crystal	space group	case	functional	result
ordered Rb2Se0.5S0.5	P4/mmm, #123	-	r2SCAN+rVV10	bulk over shear modulus 2.51; longitudinal sound speed 2.93 km/s; transverse sound speed 1.50 km/s; mean sound speed 1.68 km/s; Debye temperature 146 K; minimum lattice thermal conductivity 0.28 W/(m K)
AgRhS2	R-3m	-	DFT (r2SCAN)	mean Bader charge (Ag) 0.31 e; mean Bader charge (Rh) 0.64 e; mean Bader charge (S) -0.48 e
CaILaO2	P21/m, #11	-	r2SCAN+rVV10	volume 24.0 Å³ per atom
BGa2Ru2Y	P4/mmm, #123	-	DFT (r2SCAN)	unscreened plasma energy of free electrons 3.38 eV; sunlight absorbed by an opaque piece 50 %; daylight through a 10 nm film 33 %; mean interband ε2 from 800 to 2500 nm 32
Ba4Te3	I-43d, #220	-	r2SCAN+rVV10	volume 39.5 Å³ per atom
L21 Au2InTi	-	-	DFT (r2SCAN)	colour CIELAB (L*) 78; colour CIELAB (a*) -1; colour CIELAB (b*) -4; colour CIELAB (C*) 4
CuRh2Sr	R3m, #160	-	DFT (r2SCAN)	permittivity at 633 nm (ε1) 4.7; permittivity at 633 nm (ε2) 22
Ga4MgSr	P6/mmm, #191	-	DFT (r2SCAN)	bulk modulus 50 GPa
C24H26N4	P-1	-	r2SCAN+rVV10	elastic constant (C24) -6.1 GPa; elastic constant (C25) -5.7 GPa; elastic constant (C26) 6.3 GPa; elastic constant (C34) 0.3 GPa; elastic constant (C35) 2.3 GPa; elastic constant (C36) 1.0 GPa
N4YZr4	C2/m, #12	-	PBEsol with the coupling to phonons	Sommerfeld coefficient γ 14.25 mJ/(mol K²)
Na5TaO5	C2/c	-	DFT (r2SCAN)	static permittivity 7.0
IrNbS4	Pmn21, #31	(013) slab, S-terminated, with S, NbS (out of Nb2S), a half layer of S, S, IrS (out of IrS2), Nb, S and Ir2S2 beneath, from the bulk band edges	r2SCAN+rVV10	surface electron affinity 5.51 eV
La4N2SeTe2	C2/m, #12	-	r2SCAN+rVV10	shear modulus 27.5 GPa; Young's modulus 70.4 GPa; Poisson ratio 0.28; density 6.21 g/cm³; hydrostatic bulk modulus 52.5 GPa; universal anisotropy index 0.71
Y2ZrO5	Pnma	-	Boltzmann equation in the hybrid HSE06	share of the lattice thermal conductivity that is tunnelling between modes at 300 K by the Boltzmann equation in HSE06 10.77 %; ratio of the best direction's lattice thermal conductivity to the worst's at 300 K by the Boltzmann equation in HSE06 1.34; lattice thermal conductivity in its worst direction at 300 K by the Boltzmann equation in HSE06 5.46 W/(m K); mean width of the phonons, as a share of their frequency, at 300 K by the Boltzmann equation in HSE06 2.02 %; mean lattice thermal conductivity in HSE06 at 300 K 6.35 W/(m K)
AgS2Y	P-421m, #113	-	hybrid DFT (HSE06)	calculated band gap 2.23 eV
P63/mmc Mg (0001) on top of P63/mmc WS2 (0001)	-	-	r2SCAN+rVV10	shortest distance across 2.70 Å; interface dipole -0.584 eV
Ge2Na6S7	C2/c, #15	free carriers (electrons)	HSE06+SOC	Seebeck coefficient at 600 K (doping 1e+18 per cm³) -458 μV/K; Seebeck coefficient at 600 K (doping 1e+19 per cm³) -263 μV/K; Seebeck coefficient at 600 K (doping 1e+20 per cm³) -93 μV/K
PtTe2	C2/m	-	GAM	density of states within about 0.2 eV of the Fermi level 0.319 states/eV per atom; mean Fermi velocity 4.854 10⁵ m/s
Zr4GaGe	P4/mcc	-	DFT (r2SCAN)	unscreened plasma energy of free electrons 3.74 eV; least unscreened plasma energy over polarisations 3.25 eV; lowest plasmon 16.90 eV; sunlight absorbed by an opaque piece 45 %; daylight through a 10 nm film 26 %; width of hyperbolic range 0.00 eV
AgAlHg2S4	I-42m, #121	-	DFT (r2SCAN)	powder d 32.3 pm/V; largest d with pump and harmonic polarised alike 44.2 pm/V; Miller ratio 0.152 pm/V
Ca2BeMnO5	Cmc21	-	r2SCAN+U shifted to the HSE06 gap	refractive index at 589 nm (along a) 2.22; refractive index at 589 nm (along b) 2.17; refractive index at 589 nm (along c) 2.03
BaSr2Ti3O9	P-3m1	-	SevenNet-0 (machine-learned potential)	elastic constant C44 95.92 GPa; Poisson's ratio (Hill average) 0.250; longitudinal speed of sound in a polycrystal 7.465 km/s; transverse speed of sound in a polycrystal 4.308 km/s; elastic Debye temperature 612.5 K
ordered In0.25Ga0.75As0.25P0.75	R3m, #160	-	DFT (r2SCAN)	lowest optical phonon at the zone centre (negative if imaginary) 51.71 cm⁻¹
P2Se6TlY	P21, #4	-	DFT (r2SCAN)	net moment 0.00 μB per atom